{"formula": "monoclinic NaGe2BO6", "sg": "C2/c", "xc": "r²SCAN", "formation energy relative to the convex hull [meV atom⁻¹]": 38, "cohesive energy per atom [eV atom⁻¹]": 5.25, "crystallographic density Dx [g cm⁻³]": 3.78}
{"formula": "rhombohedral Y8SiAs4S3", "sg": "R-3m", "case": "(01-12) facet, terminated by Y4SiAs2S over Y4As2S2", "xc": "r²SCAN", "WF [eV]": 3.49}
{"formula": "triclinic C8H12ClN3O", "sg": "P-1", "xc": "r²SCAN+rVV10", "dE_g/dP [meV/GPa]": -71.8, "calculated V(dE_g/dV) [eV]": 1.02, "calculated derivative of the smallest direct gap with respect to ln V [eV]": 0.98, "B [GPa]": 14.2}
{"formula": "P-3m1 ThCu2P2(0001) on P4mm BaTiO3(100)", "xc": "r²SCAN+rVV10 with HSE06 band edges", "valence band offset (ThCu2P2 relative to BaTiO3) [eV]": 2.76, "conduction band offset (ThCu2P2 relative to BaTiO3) [eV]": -0.17}
{"formula": "tetragonal Ca2PdAu3Zn4", "sg": "P-4m2", "xc": "r²SCAN", "spectral width of the hyperbolic regime [eV]": 0.00, "average interband ε₂ between 800 and 2500 nm": 48}
{"formula": "tetragonal Cu2TaGe", "sg": "P4/mmm", "xc": "r²SCAN", "L*": 74, "a* value": -2, "b*": 0.00, "CIELAB chroma C*": 2}
{"formula": "Tl2CeSnTe4", "sg": "P2/m", "xc": "r²SCAN+rVV10", "plasma energy ħω_p [eV]": 1.54, "root-mean-square Fermi velocity [×10⁵ m/s]": 1.60, "resistivity–mean free path product (ρλ) [×10⁻¹⁶ Ω m²]": 59.3, "minimum plasma energy ħω_p [eV]": 0.82, "highest plasma frequency ωp in any direction [eV]": 2.08, "resistivity–mean free path product along the best axis [×10⁻¹⁶ Ω m²]": 36.1}
{"formula": "cubic W", "sg": "Pm-3n", "case": "(311) facet, film thickness 5.1 Å", "measured": "W (Im-3m): mean surface energy = 2.9 J/m² (crystal-vapour)", "xc": "r²SCAN", "γ_surf [J/m²]": 3.78}
{"formula": "orthorhombic Sc2TiO5", "sg": "Pnma", "xc": "r²SCAN", "cell volume per atom [Å3/atom]": 11.1}
{"formula": "triclinic NaSCN·2H2O", "sg": "P-1", "xc": "r²SCAN+rVV10", "single-crystal elastic constant C24 [GPa]": -2.2, "single-crystal elastic constant C25 [GPa]": 0.3, "single-crystal elastic constant C26 [GPa]": -0.2, "single-crystal elastic constant C34 [GPa]": 3.6, "single-crystal elastic constant C35 [GPa]": 2.1, "single-crystal elastic constant C36 [GPa]": 0.0}
{"formula": "tetragonal Sr5Ca", "sg": "P4/mmm", "xc": "PBEsol", "elastic modulus C33 [GPa]": 16.04, "elastic modulus C44 [GPa]": 15.25, "Hill-averaged Poisson ratio": 0.284}
{"formula": "bixbyite Y2O3", "case": "migration of the Zn_Y–Vac_Y pair, charge state -4", "xc": "r²SCAN", "remark": "The guest and the vacancy have formal charges of one sign, so they may repel, and be kept together only by the definition; this method missed its lab check", "energy barrier for migration in three dimensions [eV]": 2.35}
{"formula": "orthorhombic HfCoSi2", "sg": "Cmcm", "case": "(001) facet, film thickness 13.6 Å", "xc": "PBEsol", "electronic DOS in a window of about ±0.2 eV centered on the Fermi energy [states/eV per atom]": 0.493}
{"formula": "cubic VFe2Co", "sg": "F-43m", "xc": "r²SCAN", "⟨V_Bader⟩(V) [Å3]": 9.8, "⟨V_Bader⟩(Fe) [Å3]": 12.2, "⟨V_Bader⟩(Co) [Å3]": 12.9}
{"formula": "perovskite KCuF3", "sg": "I4/mcm", "xc": "r²SCAN+U", "magnetization M [Bohr magnetons per atom]": 0.00}
{"formula": "damaraite (Pb3O2(OH)Cl)", "xc": "r²SCAN+rVV10", "m*h,b [m0]": 1.2, "m*h,∥c [m0]": 3.9, "a-axis hole mass mh,a [m0]": 7.2}